DFT results

UO6S in P-1 | r2SCAN+rVV10 | net moment per formula unit 0.00 μB